r2SCAN run on PtSi₃/Al₂O₃ interface (remark: a learned potential made the glass) finished: work function of the parted electrode = 4.74 eV, unrelaxed work of separation = 1.83 J/m²
r2SCAN run on CrTi/Al₂O₃ interface (remark: a learned potential made the glass) finished: work function of the parted electrode = 3.568 eV, unrelaxed work of separation = 3.877 J/m²
r2SCAN run on Mo₃Ti/ZrO₂ interface (remark: a learned potential made the glass) finished: work function of the parted electrode = 3.91 eV, unrelaxed work of separation = 3.33 J/m²
r2SCAN run on crystalline AlV on amorphous Al2O3 with 4.5 O/nm² between them (remark: a learned potential made the glass) finished: work function of the parted electrode = 4.264 eV, unrelaxed work of separation = 2.237 J/m²